Computed values

tetragonal TiNbAl2 [P4/mmm], periodic 3/3 multilayer by GGA-PBEsol (remark: doubtful) -> shear modulus (Hill average) 71.57 GPa, Young's modulus (Hill average) 183.1 GPa, Poisson's ratio (Hill average) 0.279, longitudinal speed of sound in a polycrystal 6.816 km/s, transverse speed of sound in a polycrystal 3.775 km/s, elastic Debye temperature 495.9 K
orthorhombic Fe5PtPdNi [Imma] by EAM (force field) -> shear modulus (Hill average) 43.59 GPa, Young's modulus (Hill average) 119.2 GPa, highest zone-centre vibration of the computed cell 264.4 cm⁻¹, energy relative to the Amm2 order 0.073 meV/atom, Poisson's ratio (Hill average) 0.367, longitudinal speed of sound in a polycrystal 4.361 km/s
monoclinic Co2IrPtAl12 [Pm] by PET-OMat-S (machine-learned potential) -> shear modulus (Hill average) 37.33 GPa, Young's modulus (Hill average) 99.42 GPa, highest zone-centre vibration of the computed cell 350.0 cm⁻¹, energy of mixing from CoPtAl6 and CoIrAl6 in the R3m structure 5.051 meV/atom, Poisson's ratio (Hill average) 0.332, longitudinal speed of sound in a polycrystal 5.123 km/s
trigonal TiNbCoNiCu2 [P3m1], periodic 1/1 multilayer by MACE-MPA-0 (machine-learned potential) -> shear modulus (Hill average) 41.40 GPa, Young's modulus (Hill average) 114.5 GPa, highest zone-centre vibration of the computed cell 275.8 cm⁻¹, Poisson's ratio (Hill average) 0.383, longitudinal speed of sound in a polycrystal 5.210 km/s, transverse speed of sound in a polycrystal 2.268 km/s